First-principles data

chalcopyrite GaAlAs$_2$ by HSE06 with spin–orbit coupling -> S$_{undoped}$(900 K) with DOS scattering -97 uV/K
AgHgCdAlS$_4$ (I$\bar{4}$), carriers: electrons by a thermal average over PBEsol's bands (fitted to HSE06's) -> electron conductivity effective mass (HSE06) 0.206 m_e
InSb–a-Sc$_{0.8}$Ta$_{0.2}$O$_{1.7}$ interface by r2SCAN with hybrid band edges (remark: a learned potential made the glass; this method failed its lab check) -> ΔE$_c$ (insulator minus the semiconductor) 3.161 eV, ΔE$_v$ (barrier for holes from the semiconductor into the insulator) 2.598 eV
BaMn$_2$As$_2$ (barium manganese arsenide) (I4/mmm), 300 K by r2SCAN -> Λ$_{median}$ of heat-carrying phonons 17 nm, median heat-carrier speed 1.8 km/s, median lifetime of heat-carrying phonons 9.7 ps
Sr6YCr(BO3)6 (R-3), at 600 K by r2SCAN+U -> frequency below which phonons contribute 50% of κ$_L$ in 100 nm grains 57 cm⁻¹, frequency below which phonons contribute 90% of κ$_L$ in 100 nm grains 184 cm⁻¹
Mg2Pd4InSb (R-3m) by r2SCAN -> Im ε$_{inter}$ at ħω = 0.5 eV 57, Im ε$_{inter}$ at ħω = 0.75 eV 29, Im ε$_{inter}$ at ħω = 1 eV 19, Im ε$_{inter}$ at ħω = 1.25 eV 11, Im ε$_{inter}$ at ħω = 1.5 eV 6.6, Im ε$_{inter}$ at ħω = 2 eV 4.0
ZnPtF$_6$ (R$\bar{3}$), 300 K by r2SCAN -> cubic anharmonic force as a percentage of the harmonic force at classical thermal displacements 17, 100 × τ$_{4ph}$⁻¹/τ$_{total}$⁻¹ for heat-carrying modes 9, coherence contribution to lattice thermal conductivity in percent 4
ZnIn$_2$Se$_4$ (zinc indium selenide) (I$\bar{4}$), (110) face, terminated by a half-occupied layer of ZnIn over Se by r2SCAN+rVV10 -> offset of occupied surface levels above the VB edge 0.10 eV, half the trace of the surface stress tensor (tensile positive) 0.7 N/m
Pd$_4$Ag$_3$Al (I4/mmm) by r2SCAN -> elastic constant C$_{11}$ 196 GPa, elastic constant C$_{12}$ 96.6 GPa, elastic constant C$_{13}$ 139 GPa, elastic constant C$_{33}$ 162 GPa, elastic constant C$_{44}$ 75.0 GPa, elastic constant C$_{66}$ 40.1 GPa
Gd$_2$ZrO$_5$ (Cmcm) by r2SCAN -> average linear thermal expansion coefficient at 1000 K 5.7 ppm/K, average linear thermal expansion coefficient at 1300 K 5.8 ppm/K
KY(TeO3)2 (Pnma) by HSE06 -> calculated direct gap E$_g$^dir 4.42 eV
C16H18Cl2N2OZn (P-1) by r2SCAN+rVV10 -> calculated band gap E$_g$ 1.88 eV
Hf$_5$ZrN$_5$ (C2/m) by r2SCAN -> elastic constant C$_{44}$ 128 GPa, elastic constant C$_{55}$ 149 GPa, elastic constant C$_{66}$ 126 GPa, elastic constant C$_{15}$ -3.4 GPa, elastic constant C$_{25}$ 2.3 GPa, elastic constant C$_{35}$ 6.7 GPa
I-Cu2MoS4 (I-42m), at 300 K by r2SCAN+rVV10 -> κ$_L$ along a 9.6 W/mK, κ$_{ph}$ ∥ b 9.6 W/mK, κ$_{lat}$ (c axis) 1.8 W/mK
K2NiF4-type barium orthostannate, N-on-O substitution, Wyckoff 4c, x = 0, y = 0.5, z = 0, in the chemical potential limit that most favors the defect by r2SCAN with HSE06 band edges -> formation energy (E$_F$ = E$_g$/2) 2.53 eV
La$_2$Br$_4$ICl (Amm2) by r2SCAN -> frequency of the lowest Γ-point optical mode (negative values denote imaginary frequencies) 49.20 cm⁻¹, one-third of the trace of the high-frequency dielectric tensor 3.932, long-wavelength index of refraction (isotropic average) 1.983
Al$_4$VO$_7$ (Cmcm) by r2SCAN+U and HSE06 -> ε$_{inf}$ 2.89, ionic dielectric constant ε$_{ion}$ 3.52, refractive index n 1.70, refractive index anisotropy (Δn) 0.035, below-gap reflectance 0.067, α$_{el}$ 12.7 Å³ per formula unit
Mg$_3$WN$_3$ (Cmcm), 600 K by r2SCAN -> phonon thermal conductivity 5.4 W/mK, k$_L$ (no isotope scattering) 5.4 W/mK, lattice thermal conductivity at a grain size of 100 nm 3.8 W/mK, lattice thermal diffusivity α$_L$ 1.6 mm²/s, constant-volume heat capacity 3.33 MJ/(m³ K), heat-capacity-weighted relative anharmonic linewidth (% of phonon frequency) 3.1
Rh(001) in contact with Li$_2$O(110) (antifluorite type) by r2SCAN+rVV10 with HSE06 band edges -> n-SBH 3.70 eV
Y$_2$ZnS (Cmcm) by r2SCAN -> real dielectric function ε$_1$(633 nm) -7.4, absorptive part ε$_2$ of the complex permittivity for 633 nm light 8.6
Sr$_2$PdCu$_3$Ge$_4$ (P$\bar{4}$m2) by r2SCAN -> Drude plasma frequency 5.22 eV, Fermi velocity v$_F$ (rms) 6.85 ×10⁵ m/s, ρ$_{0λ}$ product 13.2 ×10⁻¹⁶ Ω m², minimum plasma energy ħω_p 3.25 eV, ħω_p (max) 5.97 eV, ρλ product along the best axis 10.4 ×10⁻¹⁶ Ω m²
Ti2WAl (P4/mmm) by r2SCAN-L -> formation energy from the elements -0.29 eV atom⁻¹
Na2CdSnCl6 (R3) by r2SCAN -> calculated lowest direct bandgap 3.450 eV
RaCoO3 (C2/m) by r2SCAN -> density 8.31 g/cc, formation energy ΔE$_{cp}$ relative to the most competing phases 81 meV per atom, crystal binding energy relative to isolated atoms 4.85 eV atom⁻¹
Tl2ZrI4Cl2 (C2/m) by r2SCAN+rVV10 -> conduction-band mass along the layers 1.1 m_e, electron effective mass m$_n$* (density of states) 1.4 m_e, N$_c$ at 300 K 4e+19 cm⁻³, splitting between the lowest and second-lowest conduction bands 0.43 eV, hole effective mass m$_h$* 0.95 m_e, in-plane hole effective mass 0.86 m_e
PdPaF$_6$ (P$\bar{1}$) by r2SCAN+rVV10 shifted to the HSE06 gap -> index of refraction at 589 nm along a principal axis tilted 14° from a 1.87, refractive index at 589 nm in a direction 34° from the b axis 2.07, RI at 589 nm (close to the ab-plane normal) 2.27
Ni15AlSb4 (P4/mmm) by r2SCAN -> average Bader volume per Ni atom 11.7 Å3, average Bader volume per Al atom 5.5 Å3, average Bader volume per Sb atom 16.0 Å3
Ca$_2$La$_2$Pd$_3$ (R$\bar{3}$m) by r2SCAN -> L* value 76, colour parameter a* 1, b* 10, C*$_{ab}$ 10
SrMgPdZn (R3m) by r2SCAN -> density of electronic states at ε$_F$ 0.51 per eV per atom
MnFe$_7$ (I4/mmm) by r2SCAN with spin–orbit coupling -> MCA constant 0.18 MJ/m³, E$_{MCA}$ 0.014 meV per magnetic atom, anisotropy field 0.17 T, magnetic hardness parameter κ 0.18, theoretical (BH)_max 343 kJ/m³, spin magnetization 2.65 T
monoclinic HfZrO$_4$(001) [ferroelectric hafnia (100)] deposited on Ruddlesden-Popper Ba$_2$ZrS$_4$(001) by r2SCAN+rVV10 -> work of separation 1.01 J/m^2, shortest distance across the interface 2.65 Å, interface dipole (ID) 1.70 eV
CaCr$_2$F$_{12}$ (P$\bar{1}$) by r2SCAN+U+rVV10 -> in-plane hole effective mass 21 m_e, m$_{dh}$* 12 m_e, effective density of states in the valence band at 300 K 1.1e+21 cm⁻³, ΔE to next VB (same spin) 0.04 eV, E$_{VBM}$ − E$_{VBM}$(opposite spin) 1.42 eV